DFT results

KSbSe₂S in No. 4 by r2SCAN+rVV10 => volume of the unit cell (Z = 2) 320.4 Å³
PtNi₅Si₃ in No. 38 by r2SCAN meta-GGA (remark: doubtful: it relaxed to a cell whose proportions differ from the given one's by over 8%) => volume of the unit cell (18 atoms) 211.5 Å³
Zr₂Mo₂CN₃ in No. 65 by r2SCAN meta-GGA => volume of the unit cell (Z = 2) 181.3 Å³, volume per atom 11.33 Å³
SrHgNb₂O₇ in No. 74 by HSE06 hybrid DFT => volume of the unit cell 585.2 Å³, number of atoms in the cell 44
SrPbF5 in Cmcm by r2SCAN meta-GGA => volume of the unit cell 801.4 Å³, number of formula units Z 8, volume per atom 14.31 Å³
ScTiP₂ in No. 166 by r2SCAN meta-GGA => volume of the unit cell (hexagonal axes) 203.5 Å³, number of formula units Z 3
orthorhombic CaZrO3 in Pnma by r2SCAN+rVV10 => volume of the unit cell 255.8 Å³, number of formula units Z 4, volume per atom 12.79 Å³
Ti₅Mo₃ in No. 25 by r2SCAN meta-GGA => volume of the unit cell 130.8 Å³, number of atoms in the cell 8
TiZr₂TaSe₈ in No. 10 by HSE06+D3(BJ) => volume of the unit cell 262.5 Å³, number of formula units Z 1
CdHgTe₂ in No. 31 by PET-OMat-S (machine-learned potential) => volume of the unit cell 293.5 Å³, number of formula units Z 2
Nd₅Ge₃C in No. 162 by r2SCAN meta-GGA => volume of the unit cell 468.0 Å³, number of atoms in the cell 18
ordered Ga₀.₅Al₁.₅O₃ in No. 8 by r2SCAN meta-GGA => volume of the unit cell (20 atoms) 192.0 Å³
iodine(V) fluoride (IF₅) in No. 79 by vdW-DF-cx => volume of the unit cell (Z = 2) 204.5 Å³
CdZrZn in No. 129 by DFT (PBEsol) => volume of the unit cell (Z = 2) 113.1 Å³
Ti₂MoB₆ in No. 166 by DFT (PBE) => volume of the unit cell (hexagonal axes) 232.0 Å³, number of atoms in the cell 27
HfW₂N in No. 129 by r2SCAN meta-GGA => volume of the unit cell 111.2 Å³, number of formula units Z 2
InAsTe3 in R3m by r2SCAN+rVV10 => volume of the unit cell (hexagonal axes, 15 atoms) 447.8 Å³, volume per atom 29.85 Å³
NaTaO3 in R-3 by SevenNet-l3i5 (machine-learned potential) => volume of the unit cell (hexagonal axes) 400.2 Å³, number of atoms in the cell 30
Mo3Ir in Pm-3n by MACE-MPA-0 (machine-learned potential) => volume of the unit cell (8 atoms) 121.8 Å³, volume per atom 15.23 Å³
Au4Ag4Ge in I4/mmm by HSE12s => volume of the unit cell (18 atoms) 317.8 Å³
cubic disilver oxide by r2SCAN meta-GGA => volume of the unit cell (6 atoms) 107.6 Å³, volume per atom 17.94 Å³
Re2AgIn in P4/mmm by DFT (PBE) => volume of the unit cell 67.53 Å³, number of formula units Z 1
IrRu₈ in No. 139 by GFN1-xTB (tight binding) => volume of the unit cell (18 atoms) 254.2 Å³, volume per atom 14.12 Å³
copper(I) orthovanadate (Cu₃VO₄) in No. 121 by r2SCAN+rVV10 => volume of the unit cell (16 atoms) 181.3 Å³, volume per atom 11.33 Å³